Q: What does GW (G₀W₀@r2SCAN) give for BaHo$_{2}$PdO$_{5}$ (space group P4/mbm) (remark: 4f levels left out)?
A: The computed least direct gap is 4.20 eV, the quasiparticle weight at valence top is 0.76 and the quasiparticle weight at conduction bottom is 0.77.

Q: What does GGA-PBEsol give for Zn$_{6}$S$_{4}$SeTe (space group P3m1)?
A: The lowest optical phonon at the zone centre (negative if imaginary) is 31.56 cm⁻¹, the mean lattice thermal conductivity at 300 K is 9.664 W/(m K), the lattice thermal conductivity across the c axis at 300 K is 11.50 W/(m K) and the mean lattice thermal conductivity at 300 K with a single isotope of each element is 10.06 W/(m K).

Q: What does r2SCAN+rVV10 give for CH5FO4PSc (space group P212121)?
A: The electrons per atom (filled shells, Sc 3d) is 1.1, the band centre from the valence band top (filled shells, Sc 3d) is -3.46 eV, the electrons per atom (filled shells, H 1s) is 0.6, the band centre from the valence band top (filled shells, H 1s) is -5.48 eV, the electrons per atom (filled shells, C 2p) is 3.6 and the band centre from the valence band top (filled shells, C 2p) is -3.09 eV.

Q: What does r²SCAN give for Co$_{2}$Al$_{9}$ (space group P2$_{1}$/c)?
A: The net moment is 0.0 μB/atom.

Q: What does r²SCAN give for K$_{2}$Ga$_{2}$Sb$_{2}$O$_{7}$ (space group P$\bar{3}$)?
A: The density is 4.05 g/cm³, the energy above competing phases is -29 meV/atom and the cohesive energy is 4.34 eV/atom.

Task: estimate the SevenNet-l3i5 (machine-learned potential) result for TiPt2Ni (space group I4/mmm).
Answer: volume 14 Å³/atom

Task: estimate the r2SCAN+U result for KSr$_{2}$PuO$_{5}$ (space group Immm).
Answer: mean Bader charge (K) 0.86 e, mean Bader charge (Sr) 1.59 e, mean Bader charge (Pu) 2.54 e and mean Bader charge (O) -1.31 e

Q: What does r2SCAN+rVV10 give for Ti(10$\bar{1}$0) on top of NbO$_{2}$(100)?
A: The shortest distance across is 1.96 Å and the interface dipole is 0.06 eV.

Task: estimate the r²SCAN result for SrMgRhCu (space group R3m).
Answer: states at the Fermi level 0.46 per eV per atom

Q: What does r²SCAN give for Ba$_{2}$Pd$_{4}$AuSn$_{3}$ (space group P$\bar{4}$m2)?
A: The electrons per atom (filled shells, Sn 5s) is 1.6, the band centre from the Fermi level (filled shells, Sn 5s) is -7.40 eV, the electrons per atom (filled shells, Sn 5p) is 2.9 and the band centre from the Fermi level (filled shells, Sn 5p) is -2.58 eV.

Q: What does r²SCAN give for Al deposited on Ge(001)?
A: The interface energy is 0.82 J/m².

Task: estimate the r²SCAN result for BaCF (space group C2/m).
Answer: computed least direct gap 3.74 eV

Task: estimate the GW (G₀W₀@HSE06) result for SiC$_{2}$N$_{4}$ (space group Pn$\bar{3}$m) (biaxially strained by +1.2% in the (111) plane) (remark: doubtful: the step to a band edge, which was taken from another method's bands, may not hold here).
Answer: computed band gap 6.8 eV

Task: estimate the r2SCAN+rVV10 result for K$_{2}$SnTeSe$_{2}$ (space group P$\bar{1}$).
Answer: field gradient Vzz (Sn) 11.9 ×10²¹ V/m², field gradient's asymmetry (Sn) 0.85, field gradient Vzz (Te) -48.7 ×10²¹ V/m² and field gradient's asymmetry (Te) 0.50

Task: estimate the r2SCAN+SOC result for Cs2NaInF6 (space group Fm-3m).
Answer: valence spin splitting 0.00 meV, valence spin splitting coefficient α 0.00 eV Å, conduction spin splitting 0.00 meV and conduction spin splitting coefficient α 0.00 eV Å

Q: What does HSE give for Mn$_{6}$TaO$_{12}$ (space group R$\bar{3}$)?
A: The sizes of the largest moments within atomic spheres (Mn) is 3.32 μB.

Task: estimate the r²SCAN result for Sr4Ru3O10 (space group Cmce).
Answer: shear modulus 67 GPa

In the lab, PbSe (Fm-3m) shows a hole mass of 0.34 m_e (weighted average).
Task: estimate the HSE06+SOC result for rocksalt lead monoselenide (space group Fm$\bar{3}$m).
Answer: electron density of states mass 0.14 m_e, effective density of conduction states at 300 K 1.3e+18 per cm³, hole mass 0.072 m_e, hole density of states mass 0.15 m_e and effective density of valence states at 300 K 1.4e+18 per cm³

Task: estimate the r²SCAN result for Sc$_{2}$AsTe (space group P6$_{3}$/mmc) (-3% (0001) biaxial strain, out-of-plane dimension fixed).
Answer: mean distance to the nearest neighbour 2.721 Å, shortest distance from Te to its first shell of neighbours 2.924 Å and longest distance from Te to its first shell of neighbours 2.924 Å

Task: estimate the r2SCAN+rVV10 shifted to the HSE06 gap result for Pb$_{2}$PtBr$_{8}$ (space group C2/m).
Answer: computed onset above band gap 0.32 eV, onset of direct absorption at 10 per μm 2.82 eV, direct absorption at 589 nm 0.00 per μm and efficiency of an ideal solar cell 0.5 μm thick by direct absorption 13.9 %

Task: estimate the r²SCAN result for VNi2Pt (space group I4/mmm).
Answer: Neel temperature 136 K, mean field temperature 199 K, Curie Weiss temperature 69 K, magnon bandwidth 327 meV and fastest magnon speed 65 km/s

Q: What does r²SCAN give for Zr$_{4}$AlSnN$_{2}$ (space group P$\bar{6}$m2)?
A: The permittivity at 633 nm (ε1) is 4.5 and the permittivity at 633 nm (ε2) is 19.

Task: estimate the r²SCAN result for CuBS$_{2}$ (10$\bar{1}$) (space group P2$_{1}$) (top layer Cu, then S).
Answer: tensile surface stress averaged over directions -0.7 N/m

Task: estimate the r2SCAN+rVV10 result for amorphous Ge–As–Te (27 at.% Ge, 19 at.% As and 54 at.% Te) (remark: a learned potential made the glass).
Answer: density 5.29 g/cm³

Q: What does rMGGAC give for Sr2SeS2 (space group C2/m)?
A: The hole mass (harmonic mean over directions) is 0.750 m_e.

Q: What does DFT-LDA give for VWRhPt (space group Pmmm)?
A: The volume is 14 Å³/atom.

Q: What does HSE give for Ir$_{3}$Si$_{7}$ (111) (space group Im$\bar{3}$m) (top layer half a layer of Si, then Ir$_{3}$Si$_{3}$, from the bulk band edges)?
A: The surface ionization energy is 4.9 eV.

Task: estimate the r²SCAN result for ScPtGa$_{4}$ (space group Cmcm).
Answer: field gradient Vzz (Sc) 3.43 ×10²¹ V/m², field gradient's asymmetry (Sc) 0.64, quadrupole coupling size (Sc) 18.3 MHz and highest NQR line (Sc) 3.74 MHz

Task: estimate the r2SCAN+SOC result for Sn incorporated on the Sb sublattice (SnSb) in BaCuSbSe$_{3}$ (space group P$\bar{1}$) (1-in-6 replacement) (remark: doubtful: it includes the strain energy of another functional's geometry).
Answer: substitution energy -0.3 eV

Q: What does r²SCAN give for Mg$_{2}$RuH$_{6}$ (space group Fm$\bar{3}$m) (under 3 GPa)?
A: The mean electron mass is 0.72 m_e.

Task: estimate the r²SCAN result for Ti$_{2}$CuN (space group Cmcm).
Answer: colour CIELAB (L*) 78, colour CIELAB (a*) -1, colour CIELAB (b*) 4 and colour CIELAB (C*) 4

Q: What does r2SCAN+rVV10 give for Fe2Ga2Te5 (space group P2)?
A: The density is 5.82 g/cm³, the energy above competing phases is 12 meV/atom and the cohesive energy is 3.40 eV/atom.